With r2SCAN, we obtain for ZnTa$_{2}$O$_{5}$ in I4$_{1}$/amd a unit cell volume (32 atoms) of 401.3 Å³.
Calculations on CdMoN2 in P63mc with PET-OMat-S (machine-learned potential) yield a unit cell volume of 97.38 Å³ and a number of formula units Z of 2.
With vdW-DF-C09, we obtain for L-Mg$_{2}$NF a conventional cell volume (16 atoms) of 177.9 Å³.
With PBEsol, we obtain for SrPd$_{3}$Li$_{2}$ in P6/mmm a conventional cell volume (6 atoms) of 103.2 Å³.
With PBE+U, we obtain for Sr$_{2}$Mn$_{3}$F$_{10}$ in C2/m a cell volume V (60 atoms) of 866.4 Å³ and a volume per atom of 14.44 Å³.
Calculations on Ba$_{2}$Ir$_{2}$Al$_{7}$Tl in P2/m with MACE-MPA-0 (machine-learned potential) yield a volume of the unit cell of 274.5 Å³ and a number of atoms in the cell of 12.
With PET-OMat-S (machine-learned potential), we obtain for PbSn in Pmma a unit cell volume (Z = 2) of 160.3 Å³.
Calculations on ZrSnSe3S in Pmn21 with r2SCAN+rVV10 yield a volume of the unit cell of 308.6 Å³ and a number of formula units Z of 2.
Calculations on InSbTe$_{3}$ in Pnma with r2SCAN+D3(BJ) yield a unit cell volume (Z = 4) of 699.1 Å³.
Calculations on Sb4Se3Te2S in Cm with PBEsol+D3 yield a conventional cell volume of 545.8 Å³, a number of atoms in the cell of 20 and a volume per atom of 27.29 Å³.
With r2SCAN+rVV10, we obtain for SbSe in P$\bar{3}$m1 a unit cell volume (Z = 6) of 336.6 Å³.
Calculations on MgMoO4 in P4/nbm with SCAN+rVV10 yield a unit cell volume of 125.9 Å³ and a number of formula units Z of 2.
With vdW-DF-cx, we obtain for B32 LiIn a cell volume of 317.1 Å³ and a number of formula units Z of 8.
Calculations on rocksalt rubidium bromide in Fm$\bar{3}$m with PBEsol yield a conventional cell volume of 320.5 Å³ and a number of atoms in the cell of 8.
Calculations on MnCoSn$_{4}$ in I422 with PBEsol (remark: not the ground state) yield a unit cell volume of 223.3 Å³ and a number of formula units Z of 2.
Calculations on powellite (calcium molybdenum oxide) with r2SCAN yield a unit-cell volume (Z = 4) of 312.4 Å³.
With r2SCAN+rVV10, we obtain for Be$_{2}$Ge$_{2}$As$_{3}$P in C2 a unit cell volume (16 atoms) of 304.0 Å³.
With r2SCAN, we obtain for Cs2PaW3O12 in R-3m a conventional cell volume (hexagonal axes, 54 atoms) of 888.8 Å³ and a volume per atom of 16.46 Å³.
With SOGGA, we obtain for SrCaZn$_{2}$Cl$_{8}$ in I$\bar{4}$ a volume of the unit cell of 562.8 Å³ and a number of formula units Z of 2.
With SCAN+rVV10, we obtain for Ba2TiSnO6 in Fm-3m a unit cell volume of 532.8 Å³, a number of atoms in the cell of 40 and a volume per atom of 13.32 Å³.
Calculations on SrV$_{2}$Ta$_{2}$O$_{9}$ in Cmc2$_{1}$ with PBE+U yield a volume of the unit cell of 767.2 Å³ and a number of atoms in the cell of 56.
Calculations on TlNiCl$_{3}$ in R$\bar{3}$m with r2SCAN+U+rVV10 yield a volume of the unit cell (hexagonal axes) of 1035 Å³ and a number of atoms in the cell of 45.
With r2SCAN, we obtain for La$_{8}$Fe$_{2}$Co in P$\bar{1}$ a conventional cell volume of 338.9 Å³, a number of atoms in the cell of 11 and a volume per atom of 30.81 Å³.
Calculations on LaHI$_{2}$ in R3m with r2SCAN+D3(BJ) yield a unit cell volume (hexagonal axes) of 361.6 Å³, a number of formula units Z of 3 and a volume per atom of 30.13 Å³.